CaCu2O4 in Pbcm, no. 57 by r²SCAN => electric field gradient Vzz at Ca -2.60 ×10²¹ V/m², EFG asymmetry parameter η at the Ca site 0.18, Ca NQCC (absolute value) 2.56 MHz, highest NQR transition frequency for Ca 0.547 MHz, electric field gradient Vzz at Cu -11.6 ×10²¹ V/m², EFG asymmetry parameter η at the Cu site 0.12
FrTl2F7 in Cmmm, no. 65 by r²SCAN => electric field gradient Vzz at Fr 17.6 ×10²¹ V/m², EFG asymmetry parameter η at the Fr site 0.90, electric field gradient Vzz at Tl -10.7 ×10²¹ V/m², EFG asymmetry parameter η at the Tl site 0.47
PdPt4Cu4 in I4/mmm, no. 139 by r²SCAN => electric field gradient Vzz at Pd -2.39 ×10²¹ V/m², EFG asymmetry parameter η at the Pd site 0.00, Pd NQCC (absolute value) 38.2 MHz, highest NQR transition frequency for Pd 11.5 MHz, electric field gradient Vzz at Cu -0.86 ×10²¹ V/m², EFG asymmetry parameter η at the Cu site 0.92
Zr2NiOsBi2 in I-42d by r²SCAN => electric field gradient Vzz at Zr 4.96 ×10²¹ V/m², EFG asymmetry parameter η at the Zr site 0.94, Zr NQCC (absolute value) 21.1 MHz, highest NQR transition frequency for Zr 5.64 MHz, electric field gradient Vzz at Ni -0.29 ×10²¹ V/m², EFG asymmetry parameter η at the Ni site 0.00
Ta5Sb in Cmmm by r²SCAN => electric field gradient Vzz at Sb -5.11 ×10²¹ V/m², EFG asymmetry parameter η at the Sb site 0.29, Sb NQCC (absolute value) 67.1 MHz, highest NQR transition frequency for Sb 19.8 MHz
BaRuRhP2 in I-4m2, no. 119 by r²SCAN => electric field gradient Vzz at Ba -10.2 ×10²¹ V/m², EFG asymmetry parameter η at the Ba site 0.00, Ba NQCC (absolute value) 58.1 MHz, highest NQR transition frequency for Ba 29.1 MHz, electric field gradient Vzz at Ru 1.41 ×10²¹ V/m², EFG asymmetry parameter η at the Ru site 0.00
stibivanite-2O (VSb2O5) by r2SCAN+U => electric field gradient Vzz at V 6.96 ×10²¹ V/m², EFG asymmetry parameter η at the V site 0.13, V NQCC (absolute value) 8.76 MHz, highest NQR transition frequency for V 1.87 MHz, electric field gradient Vzz at Sb -37.3 ×10²¹ V/m², EFG asymmetry parameter η at the Sb site 0.25
Dy3NiGaSe7 in P63 by r²SCAN => electric field gradient Vzz at Ni 1.12 ×10²¹ V/m², EFG asymmetry parameter η at the Ni site 0.01, Ni NQCC (absolute value) 4.40 MHz, highest NQR transition frequency for Ni 2.20 MHz, electric field gradient Vzz at Ga 0.67 ×10²¹ V/m², EFG asymmetry parameter η at the Ga site 0.00
C15H11Cl2NOS in P-1, no. 2 by r2SCAN+rVV10 => electric field gradient Vzz at O -14.6 ×10²¹ V/m², EFG asymmetry parameter η at the O site 0.18, O NQCC (absolute value) 9.05 MHz, highest NQR transition frequency for O 2.70 MHz, electric field gradient Vzz at N -8.64 ×10²¹ V/m², EFG asymmetry parameter η at the N site 0.14
RbCe2AgSe4 in Cmcm, no. 63 by r2SCAN+rVV10 => electric field gradient Vzz at Rb 1.00 ×10²¹ V/m², EFG asymmetry parameter η at the Rb site 0.11, Rb NQCC (absolute value) 3.23 MHz, highest NQR transition frequency for Rb 1.62 MHz, electric field gradient Vzz at Ag -3.52 ×10²¹ V/m², EFG asymmetry parameter η at the Ag site 0.72
La2C2Te in C2/c, no. 15 by r²SCAN => electric field gradient Vzz at Te 2.70 ×10²¹ V/m², EFG asymmetry parameter η at the Te site 0.56
La4Ga2N in C2/m by r²SCAN => electric field gradient Vzz at Ga 5.86 ×10²¹ V/m², Ga NQCC (absolute value) 24.2 MHz, highest NQR transition frequency for Ga 12.2 MHz